DFT results

K2LiAgSe2 (Ibam) | r2SCAN+rVV10 | ΔE_hull: 5 meV atom⁻¹ | E_coh: 3.11 eV/atom | D_calc: 3.93 g/cc
NH4Fe3(SO4)2(OH)6 (C2) | r2SCAN+U+rVV10 | electron DOS mass m_de: 18 mₑ | conduction-band effective DOS at 300 K: 2e+21 per cm³ | separation between the lowest conduction band and the next one of the same spin: 0.02 eV | hole effective mass: 9.7 mₑ | effective hole mass in the layer plane: 6.5 mₑ | valence band DOS mass: 9.6 mₑ
Zr2TiPt9 (P4/mmm) | r²SCAN | shear elastic modulus: 114 GPa | modulus of elasticity: 297 GPa | lateral contraction ratio ν: 0.30 | D_calc: 17.3 g/cc | B: 247 GPa | A^U: 0.19
AgAlO2 (I-42d) | r²SCAN | number of electrons in occupied 4d states per Ag atom: 9.9 | Ag 4d-band center vs. VBM (occupied states): -1.73 eV | number of electrons in occupied 3p states per Al atom: 0.8 | Al 3p-band center vs. VBM (occupied states): -4.23 eV | number of electrons in occupied 2p states per O atom: 5.2 | O 2p-band center vs. VBM (occupied states): -3.28 eV
ilmenite-type manganese metagermanate, 600 K | r2SCAN+U | frequency at 50% cumulative lattice thermal conductivity: 78 cm⁻¹ | frequency at 90% cumulative lattice thermal conductivity: 224 cm⁻¹
TiWMoCo5 (Amm2) | PBEsol+DMFT | largest lasting magnetic moment of any d shell in the paramagnetic regime: 0.341 μB | largest instantaneous d-electron local moment: 1.753 μB | mass enhancement m*/m: 1.456
BaSe2S (P-421m) | GGA-PBEsol (remark: doubtful) | average ε_∞: 7.997 | long-wavelength index of refraction (isotropic average): 2.828
V4S9Br4 (P4/nmm) | r²SCAN (remark: With all its spins parallel, the crystal lies 44 meV per spin above this order in r2SCAN+rVV10, which is far more than in the model. So its spins don't follow the model, and none of these values can be relied on) | Weiss temperature: 139 K
bismuth diselenide (BiSe2) (C2/m) | HSE06+SOC | σ/τ (no doping, third principal direction, T = 300 K): 7.4e-05 ×10¹⁸ per Ω m s | σ/τ (no doping, third principal direction, T = 600 K): 0.025 ×10¹⁸ per Ω m s | σ/τ (no doping, third principal direction, T = 900 K): 0.25 ×10¹⁸ per Ω m s
MnC2O6 (R-3) | MS-B86bl | net spin moment: 0.33 μB per atom
Nowotny–Juza lithium zinc arsenide | r²SCAN | net spin moment: 0.00 μB per atom
Rb3Nd2SmO6 (C2/m) | HSE (remark: 4f levels left out) | calculated energy gap: 4.86 eV
YTaGe (P4/nmm) | r²SCAN | density of states at the Fermi level with spin-orbit coupling: 0.31 per eV per atom
Ba2LaTaO6 (C2/m) | r²SCAN | ⟨q_Bader⟩(Ba): 1.58 e | ⟨q_Bader⟩(La): 2.10 e | ⟨q_Bader⟩(Ta): 3.00 e | ⟨q_Bader⟩(O): -1.38 e
aluminum antimonide (AlSb), Al-on-Sb antisite | r2SCAN+rVV10 with HSE06 band edges (remark: further charges may be stable) | number of unpaired spins in charge state 0: 0.00 | number of unpaired spins in charge state -1: 1 | number of unpaired spins in charge state -2: 0.00
Au4SnP10 (R3m), CB electrons | r2SCAN+SOC (remark: The undoped crystal's own electrons and holes change the coefficient by 10 μV/K or more up to 10²⁰ per cm³ at 300 K, up to 10²⁰ at 600 K and up to 10²⁰ at 900 K, and the second set's often at heavier doping and lower temperature too. Those values hang on the overlap, and on giving electrons and holes the same relaxation time. r2SCAN can close a real gap. HSE06 gives these bands no gap) | Seebeck coefficient S at T = 900 K and doping concentration 1e+18 cm⁻³: -18 uV/K | Seebeck coefficient S at T = 900 K and doping concentration 1e+19 cm⁻³: -20 uV/K | Seebeck coefficient S at T = 900 K and doping concentration 1e+20 cm⁻³: -40 uV/K | Seebeck coefficient S at T = 900 K and doping concentration 1e+21 cm⁻³: -59 uV/K